Computed values

Sr4PdPt3As4 (C2, monoclinic) / MACE-MPA-0 (machine-learned potential) / cell volume (Z = 2): 572.4 Å³ / volume per atom: 23.85 Å³
KGdC2O6 (C2/c, monoclinic) / PBE+U / volume of the conventional unit cell: 559.6 Å³ / number of formula units Z: 4 / volume per atom: 13.99 Å³
Ge3Sb4 (P63/m) / PET-MAD-S 1.6 (machine-learned potential) / volume of the conventional unit cell (Z = 2): 476.3 Å³ / volume per atom: 34.02 Å³
SrTaH7 (P21/m, monoclinic) / DFT (PBEsol) / cell volume: 168.8 Å³ / number of formula units Z: 2
Cs2TiTeSe2 (Cmcm) / HSEsol / cell volume (24 atoms): 851.8 Å³
CsFeTlF6 (Imma, orthorhombic) / PBE+U / cell volume: 695.2 Å³ / number of formula units Z: 4
ZrTeBrI (R3m, rhombohedral) / HSE06+D3(BJ) / cell volume V (hexagonal axes): 364.1 Å³ / number of formula units Z: 3 / volume per atom: 30.34 Å³
FeSO3 (Pnma, orthorhombic) / r2SCAN+U / cell volume V (Z = 4): 226.2 Å³
MgCu2O4 (I41/a, tetragonal) / DFT (PBE) / unit cell volume (28 atoms): 279.3 Å³
LiAgCl2 (P63mc, hexagonal) / r2SCAN meta-GGA / unit-cell volume (Z = 2): 153.6 Å³
BaMg3C4N8 (R-3m, rhombohedral) / TM / conventional cell volume (hexagonal axes): 613.9 Å³ / number of formula units Z: 3 / volume per atom: 12.79 Å³
CaHg3F8 (Pm-3m, cubic) / DFT (PBEsol) / volume of the conventional unit cell: 168.5 Å³ / number of atoms in the cell: 12
cubic AlAs / SCAN / unit cell volume: 182.7 Å³ / number of atoms in the cell: 8 / volume per atom: 22.84 Å³
MgAgAl (Cmcm) / r2SCAN meta-GGA / unit cell volume (24 atoms): 432.5 Å³
Ta2InSnS4 (P-6m2, hexagonal) / PET-MAD-S 1.6 (machine-learned potential) / conventional cell volume (16 atoms): 336.3 Å³
K3V3O8 (P-3m1, trigonal) / r2SCAN+U / unit cell volume (14 atoms): 203.3 Å³